Computed values

| Crystal | System | Theory | PL band width W(300 K) for electron capture by the 0 state [eV] |
|---|---|---|---|
| olivine-type Mg<sub>2</sub>GeS<sub>4</sub> | S-site N (NS), site 4c at 0.41 0.25 0.28 | r2SCAN with HSE06 band edges | 0.55 |